Simulation summary

crystal  space group  case  functional  result
orthorhombic Gd3CoGe2  Pnma  -  hybrid DFT (HSE06)  calculated band gap 0.0 eV
monoclinic CoPt2Ge4  C2/m  -  DFT (r2SCAN)  shear modulus 73.1 GPa; Young's modulus 186 GPa; Poisson ratio 0.27; density 11 g/cm³; hydrostatic bulk modulus 132 GPa; universal anisotropy index 1.1
monoclinic Cs2KRh(CN)6  P21/c  -  DFT (r2SCAN)  rms displacement at 298 K (Rh, a) 0.156 Å; rms displacement at 298 K (Rh, b) 0.140 Å; rms displacement at 298 K (Rh, c) 0.155 Å; rms displacement at 298 K (C, a) 0.182 Å; rms displacement at 298 K (C, b) 0.168 Å; rms displacement at 298 K (C, c) 0.185 Å
Cd2GeP4  Pnma  -  HSE06 + SOC  undoped Seebeck coefficient (a, 600 K) 189 μV/K; undoped Seebeck coefficient (a, 900 K) 273 μV/K; undoped Seebeck coefficient (b, 600 K) -898 μV/K; undoped Seebeck coefficient (b, 900 K) -611 μV/K; undoped Seebeck coefficient (c, 600 K) 34 μV/K; undoped Seebeck coefficient (c, 900 K) -35 μV/K
orthorhombic CuGeAsS  Pmn21  -  the study of doping limits (r2SCAN+rVV10, against HSE06's band edges)  p-type doping limit above the valence-band top -0.96 eV; n-type doping limit below the conduction-band bottom 0.031 eV
Ba6Ni7F26  Immm  -  r2SCAN+U  energy above hull 0.0 meV/atom; density 5.33 g/cm³
monoclinic BaGaH5  P21  positive charge carriers (holes)  r2SCAN + SOC  highest power factor over relaxation time (300 K) 3.8 ×10¹⁰ W/(m K² s); highest power factor over relaxation time (600 K) 9.6 ×10¹⁰ W/(m K² s); highest power factor over relaxation time (900 K) 14 ×10¹⁰ W/(m K² s)
monoclinic Ni2ZrTe3  C2/m  -  DFT (r2SCAN)  states at Fermi level with spin-orbit coupling 0.52 per eV per atom